Computed values

1. Cu3NiLa2Si4 [No. 115]: DFT (r2SCAN) color coordinate L* 73, color coordinate a* 2, b* value 1, C* (CIELAB color) 2
2. Al3CuPd [No. 36]: DFT (r2SCAN) color coordinate L* 84, color coordinate a* -1, b* value 0.00, C* (CIELAB color) 1
3. SnMgCa2 [No. 123]: DFT (r2SCAN) color coordinate L* 79, color coordinate a* -2, b* value 1, C* (CIELAB color) 2
4. AlRhCaSi2 [No. 119]: DFT (r2SCAN) color coordinate L* 75, color coordinate a* 2, b* value 4, C* (CIELAB color) 4